First-principles data

With r²SCAN, we obtain for Ni14RuIr (Amm2) a magnetic moment of 0.70 Bohr magnetons per atom. With r²SCAN, we obtain for MgNiSn$_{3}$ (C2/m) a Bader volume averaged over Mg sites of 7.0 Å3, a Bader volume averaged over Ni sites of 17.6 Å3 and a Bader volume averaged over Sn sites of 28.8 Å3. With r2SCAN+U, we obtain for UV$_{2}$O$_{6}$ (P4$_{2}$/mnm) a site-resolved magnetic moment (U) of 0.32 μ_B and a site-resolved magnetic moment (V) of 1.47 μ_B. With HSE06, we obtain for Na$_{2}$CePuTe$_{4}$ (P2/m) a computed minimum direct band gap of 1.77 eV.